Simulation summary

At the DFT (r2SCAN) level, Nb4SiBi2 in I4/mcm shows a resistivity times mean free path along worst axis of 25.9 ×10⁻¹⁶ Ω m².

According to DFT (r2SCAN), Ba₃Pd₂Au₄ in C2/m, no. 12 has a resistivity times mean free path along worst axis of 55.0 ×10⁻¹⁶ Ω m².

At the DFT (r2SCAN) level, Sr₃Au₂In₇ in R-3m, no. 166 shows a resistivity times mean free path along worst axis of 22.0 ×10⁻¹⁶ Ω m².

According to DFT (r2SCAN), Zr₂Nb₂Pt in I4/mmm, no. 139 has a resistivity times mean free path along worst axis of 13.2 ×10⁻¹⁶ Ω m².

At the DFT (r2SCAN) level, MgNi7Sb2 in I4/mmm shows a resistivity times mean free path along worst axis of 13.1 ×10⁻¹⁶ Ω m² and a spin polarisation of current of 10 %.

According to DFT (r2SCAN), PrNiIn in P-62m has a resistivity times mean free path along worst axis of 22.6 ×10⁻¹⁶ Ω m².

At the DFT (r2SCAN) level, Mn2Co3Zn3 in Pmmm shows a resistivity times mean free path along worst axis of 18.6 ×10⁻¹⁶ Ω m² and a spin polarisation of current of 76 %.

According to DFT (r2SCAN), Ba₂AuGa₃ in Fmmm, no. 69 has a resistivity times mean free path along worst axis of 65.9 ×10⁻¹⁶ Ω m².

According to DFT (r2SCAN), Sr₂Au₆Si₃ in P-62m, no. 189 has a resistivity times mean free path along worst axis of 23.9 ×10⁻¹⁶ Ω m².

According to DFT (r2SCAN), Zr₂IrPd in P2₁/m, no. 11 has a resistivity times mean free path along worst axis of 17.8 ×10⁻¹⁶ Ω m².

According to DFT (r2SCAN), ordered CaZn₂Ga₀.₅Al₁.₅ in P-4m2, no. 115 has a resistivity times mean free path along worst axis of 13.7 ×10⁻¹⁶ Ω m².

According to DFT (r2SCAN), YW₂Si₂ in I4/mmm, no. 139 has a resistivity times mean free path along worst axis of 15.1 ×10⁻¹⁶ Ω m².

At the DFT (r2SCAN) level, Y₂PtAuAl₄ in Amm2, no. 38 shows a resistivity times mean free path along worst axis of 50.7 ×10⁻¹⁶ Ω m².

At the DFT (r2SCAN) level, CaLaMg₄Ir₂ in Amm2, no. 38 shows a resistivity times mean free path along worst axis of 31.6 ×10⁻¹⁶ Ω m².

According to DFT (r2SCAN), Sr2PdIn7 in P-4m2 has a resistivity times mean free path along worst axis of 34.5 ×10⁻¹⁶ Ω m².

At the DFT (r2SCAN) level, BaCa2Pt7B2 in R-3m shows a resistivity times mean free path along worst axis of 34.6 ×10⁻¹⁶ Ω m².